Calculated properties

Formula & Symmetry & Theory & Remark & Result \\
\hline
tetragonal Sr2SiP4 & I-42d, #122 & r²SCAN+rVV10 & - & electron DOS mass 2.32 m_0; m*e along the lightest axis 0.49 m_0; maximum directional electron effective mass 1.52 m_0; splitting between the lowest and next conduction bands at the conduction band minimum 0.55 eV; hole DOS mass 3.43 m_0; lowest hole effective mass in any crystal direction 1.11 m_0 \\
orthorhombic Ni3Ta2S8 & Pbam, #55 & r²SCAN & - & electron DOS mass 1.97 m_0; m*e along the lightest axis 0.31 m_0; maximum directional electron effective mass 3.66 m_0; splitting between the lowest and next conduction bands at the conduction band minimum 0.12 eV; hole DOS mass 4.50 m_0; lowest hole effective mass in any crystal direction 2.43 m_0 \\
rhombohedral CeLi8O6 & R-3, #148 & r²SCAN & or more & electron DOS mass 50.00 m_0; m*e along the lightest axis 50 m_0; maximum directional electron effective mass 50 m_0 \\
trigonal Mn2CaSb2 & P-3m1, #164 & r²SCAN & - & electron DOS mass 2.66 m_0; m*e along the lightest axis 0.78 m_0; maximum directional electron effective mass 1.33 m_0; splitting between the lowest and next conduction bands at the conduction band minimum 0.83 eV; hole DOS mass 0.80 m_0; lowest hole effective mass in any crystal direction 0.32 m_0 \\
orthorhombic Bi2O2S (bismuth oxysulfide) & Pnnm, #58 & r²SCAN+rVV10 & - & electron DOS mass 0.23 m_0; m*e along the lightest axis 0.18 m_0; maximum directional electron effective mass 0.37 m_0; splitting between the lowest and next conduction bands at the conduction band minimum 0.75 eV; hole DOS mass 3.18 m_0; lowest hole effective mass in any crystal direction 0.53 m_0 \\
NaSH & Imm2 & r²SCAN+rVV10 & - & electron DOS mass 0.86 m_0; m*e along the lightest axis 0.19 m_0; maximum directional electron effective mass 1.90 m_0; splitting between the lowest and next conduction bands at the conduction band minimum 1.91 eV; hole DOS mass 2.75 m_0; lowest hole effective mass in any crystal direction 0.85 m_0 \\
orthorhombic PdRb2S2 & Immm, #71 & r²SCAN+rVV10 & - & electron DOS mass 3.45 m_0; m*e along the lightest axis 0.51 m_0; maximum directional electron effective mass 12.79 m_0; splitting between the lowest and next conduction bands at the conduction band minimum 2.95 eV; hole DOS mass 3.75 m_0; lowest hole effective mass in any crystal direction 0.74 m_0 \\
RhSeCl & C2/m & r²SCAN+rVV10 & - & electron DOS mass 1.36 m_0; m*e along the lightest axis 0.39 m_0; maximum directional electron effective mass 1.27 m_0; splitting between the lowest and next conduction bands at the conduction band minimum 0.60 eV; hole DOS mass 2.54 m_0; lowest hole effective mass in any crystal direction 0.75 m_0 \\
orthorhombic Si2AsH & Pnma, #62 & r²SCAN+D4 & - & electron DOS mass 1.71 m_0; smallest vertical gap to the next band up among states near the conduction band edge 0.00 eV; m*e along the lightest axis 0.37 m_0; maximum directional electron effective mass 3.25 m_0; splitting between the lowest and next conduction bands at the conduction band minimum 0.14 eV; hole DOS mass 1.36 m_0 \\
BaPbSi2O6 & Cmcm & r²SCAN & - & electron DOS mass 1.50 m_0; m*e along the lightest axis 0.64 m_0; maximum directional electron effective mass 2.04 m_0; splitting between the lowest and next conduction bands at the conduction band minimum 0.58 eV; hole DOS mass 8.11 m_0; lowest hole effective mass in any crystal direction 1.37 m_0 \\
monoclinic Ga5Sc3O12 & Pm, #6 & r²SCAN & - & electron DOS mass 0.40 m_0; m*e along the lightest axis 0.37 m_0; maximum directional electron effective mass 0.48 m_0; splitting between the lowest and next conduction bands at the conduction band minimum 0.85 eV; hole DOS mass 7.52 m_0; lowest hole effective mass in any crystal direction 2.10 m_0 \\
trigonal Mg4Sb2O9 & P-3c1, #165 & r²SCAN & - & electron DOS mass 0.38 m_0; m*e along the lightest axis 0.39 m_0; maximum directional electron effective mass 0.39 m_0; splitting between the lowest and next conduction bands at the conduction band minimum 1.07 eV; hole DOS mass 9.57 m_0; lowest hole effective mass in any crystal direction 1.84 m_0 \\